At the r²SCAN level, trigonal niobium hafnium carbide (NbHf5C6) [P-3m1, #164] shows a lowest optical phonon at the zone centre (negative if imaginary) of 73.98 cm⁻¹.
According to r²SCAN, orthorhombic holmium zirconium ruthenium silicide (Ho2ZrRu2Si3) [Cmcm, #63] has a shear modulus of 74 GPa and a Young's modulus of 187 GPa.